{"compound": "orthorhombic LaPd₂O₃", "space_group": "Pmmn, no. 59", "method": "r2SCAN meta-GGA", "net moment [μB/formula unit]": 0.00}
{"compound": "orthorhombic Ta₅WSe₃", "space_group": "Pmmn, no. 59", "method": "r²SCAN+rVV10", "total magnetic moment [μB/formula unit]": 0.00}
{"compound": "KGe3P", "space_group": "P3m1", "method": "r2SCAN meta-GGA", "magnetic moment per formula unit [μB]": 0.00}
{"compound": "tetragonal Li₂AgAsS₄", "space_group": "I4̄2m, no. 121", "method": "r2SCAN meta-GGA", "magnetic moment [μB/formula unit]": 0.00}
{"compound": "monoclinic Li₂NiTiO₄", "space_group": "P2/m, no. 10", "method": "r²SCAN+U", "total magnetic moment per formula unit [μB]": 0.00}
{"compound": "TaMn2Ga", "space_group": "Fm-3m", "method": "WC", "total spin moment per formula unit [μB]": 1.99}
{"compound": "rhombohedral Ta₄Mo₂RuCo", "space_group": "R3̄m, no. 166", "method": "r2SCAN meta-GGA", "remark": "another spin order may be lower", "magnetic moment [μB per formula unit]": 1.27}
{"compound": "monoclinic Cu₄MgO₃", "space_group": "C2/c, no. 15", "method": "r2SCAN meta-GGA", "net moment [μB per formula unit]": 0.00}